First-principles data

Formula; Space group; System; Functional; Result
monoclinic MoWTaHf; Pm; -; DFT-r2SCAN; mean distance from the Hf site to its 14 nearest neighbours 3.027 Å
tetragonal Ga2ZnGeN4; I-42m; holes; r²SCAN + SOC; "Seebeck coefficient at 600 K (doping 1e+18 per cm³) 720 μV/K; Seebeck coefficient at 600 K (doping 1e+19 per cm³) 523 μV/K; Seebeck coefficient at 600 K (doping 1e+20 per cm³) 329 μV/K; Seebeck coefficient at 600 K (doping 1e+21 per cm³) 156 μV/K"
Mo3Ru2N; P4132; -; DFT-r2SCAN; "shear modulus 115 GPa; Young's modulus 308 GPa; Poisson ratio 0.34; density 10.7 g/cm³; hydrostatic bulk modulus 318 GPa; universal anisotropy index 0.02"
CdBiAs; P1; -; r²SCAN, with independent particles; "film's extinction coefficient k at 193 nm 1.84; film's refractive index n at 193 nm 0.81"